Computed values

formula; space group; method; remark; formation energy referenced to the I4/mcm phases of Fe2B and Co2B [meV atom⁻¹]
orthorhombic CoFeB; Ima2; WC; doubtful: it includes the strain energy of another functional's geometry; -12.81